Simulation summary

[r²SCAN] MnPd3Ga2 (P2/m): energy above hull = 45 meV/atom, cohesive energy = 4.11 eV/atom, states at Fermi level = 0.31 per eV per atom, unenhanced Sommerfeld coefficient = 4.38 mJ/(mol K²), density = 9.73 g/cm³
[r²SCAN] orthorhombic AuTa2 (#69): energy above hull = 32 meV/atom, cohesive energy = 6.56 eV/atom, states at Fermi level = 0.56 per eV per atom, unenhanced Sommerfeld coefficient = 3.99 mJ/(mol K²), density = 17.61 g/cm³, formation energy with spin-orbit coupling = -0.137 eV/atom
[r²SCAN+rVV10] NdSBr (P21/c): isochoric heat capacity (50 K) = 28.8 J/(mol K), isochoric heat capacity (100 K) = 51.3 J/(mol K), isochoric heat capacity (200 K) = 66.6 J/(mol K), isochoric heat capacity (298 K) = 70.8 J/(mol K), isochoric heat capacity (600 K) = 73.8 J/(mol K), isochoric heat capacity (1000 K) = 74.4 J/(mol K)
[r²SCAN] tetragonal Co2BaN2 (#140): energy above hull = 36 meV/atom, cohesive energy = 4.59 eV/atom, states at Fermi level = 0.21 per eV per atom, unenhanced Sommerfeld coefficient = 2.45 mJ/(mol K²), density = 5.73 g/cm³
[PBEsol+DMFT] RhAl4 (I4/m): electronic heat capacity coefficient γ = 4.485 mJ/(mol K²)
[PBEsol+DMFT] Ni2In3Bi (Fmm2), on the lattice of Ag2In3Bi: electronic heat capacity coefficient γ = 15.084 mJ/(mol K²)
[PBEsol+DMFT] Heusler SnCo2Sc: electronic heat capacity coefficient γ = 33.880 mJ/(mol K²)
[r²SCAN] Ca4Ni4Si3 (Cmcm): energy above hull = 5 meV/atom, cohesive energy = 4.26 eV/atom, states at Fermi level = 0.39 per eV per atom, unenhanced Sommerfeld coefficient = 10.1 mJ/(mol K²), density = 3.90 g/cm³
[r²SCAN] orthorhombic Ag2YF5 (#62): isochoric heat capacity (50 K) = 60.0 J/(mol K), isochoric heat capacity (100 K) = 112.8 J/(mol K), isochoric heat capacity (200 K) = 163.2 J/(mol K), isochoric heat capacity (298 K) = 180.8 J/(mol K), isochoric heat capacity (600 K) = 194.4 J/(mol K), isochoric heat capacity (1000 K) = 197.6 J/(mol K)
[PBEsol+DMFT] tetragonal Al5CoPt4 (#123), +4.5% shear strain between [001] and [100]: electronic heat capacity coefficient γ = 13.27 mJ/(mol K²)
[r²SCAN] Pt2B (Pnnm): energy above hull = 0.0 meV/atom, cohesive energy = 6.14 eV/atom, states at Fermi level = 0.20 per eV per atom, unenhanced Sommerfeld coefficient = 1.44 mJ/(mol K²), density = 16.95 g/cm³, formation energy with spin-orbit coupling = -0.244 eV/atom
[r²SCAN] orthorhombic Zn5Dy4Ge6 (#36): energy above hull = 0.0 meV/atom, states at Fermi level = 0.08 per eV per atom, unenhanced Sommerfeld coefficient = 2.7 mJ/(mol K²), density = 7.94 g/cm³
[r²SCAN+rVV10] La8Bi4SbTe3 (R-3m): energy above hull = 4 meV/atom, cohesive energy = 4.96 eV/atom, states at Fermi level = 0.43 per eV per atom, unenhanced Sommerfeld coefficient = 16.2 mJ/(mol K²), density = 7.23 g/cm³, formation energy with spin-orbit coupling = -1.551 eV/atom
[r²SCAN+rVV10] amorphous La83Hf17 oxide (remark: a learned potential made the glass): vibrational entropy at 300 K = 3.13 k_B per atom, zero-point energy = 50.4 meV/atom
[r²SCAN] Th2Ni17-type Co17Yb2: energy above hull = 0.0 meV/atom, cohesive energy = 4.48 eV/atom, states at Fermi level = 0.99 per eV per atom, unenhanced Sommerfeld coefficient = 44.3 mJ/(mol K²), density = 9.47 g/cm³, formation energy with spin-orbit coupling = -0.044 eV/atom [measured: density 9.248 g/cm³ (Th2Ni17 type, X-ray density)]
[PBEsol+DMFT] RhSn (P213), at 3 GPa: electronic heat capacity coefficient γ = 1.352 mJ/(mol K²)